Computed values

formula  symmetry  functional  result
CsCl-type RuSi  Pm-3m  r²SCAN  Eliashberg coupling constant λ 0.15; proportion of the total e-ph coupling strength λ carried by the three lowest-lying branches 74 %; critical temperature for superconductivity 0.00 K; anisotropic Tc 0.00 K; electronic heat capacity coefficient renormalised by electron-phonon coupling 0.61 mJ/(K² mol of formula units); sum of the spin-up and spin-down DOS at the Fermi energy 0.11 per eV per atom
Pd5Sr  P6/mmm  r²SCAN  Eliashberg coupling constant λ 0.37; proportion of the total e-ph coupling strength λ carried by the three lowest-lying branches 37 %; critical temperature for superconductivity 0.11 K; anisotropic Tc 0.20 K; Tc (McMillan) 0.13 K; Allen–Dynes Tc 0.13 K
PdScY  Pnma  r²SCAN  Eliashberg coupling constant λ 0.46; proportion of the total e-ph coupling strength λ carried by the three lowest-lying branches 24 %; critical temperature for superconductivity 0.49 K; anisotropic Tc 0.49 K; Tc (McMillan) 0.59 K; Allen–Dynes Tc 0.60 K
InPdSr  Pnma  r²SCAN  Eliashberg coupling constant λ 0.30; proportion of the total e-ph coupling strength λ carried by the three lowest-lying branches 22 %; critical temperature for superconductivity 0.00 K; anisotropic Tc 0.00 K; electronic heat capacity coefficient renormalised by electron-phonon coupling 4.3 mJ/(K² mol of formula units); sum of the spin-up and spin-down DOS at the Fermi energy 0.46 per eV per atom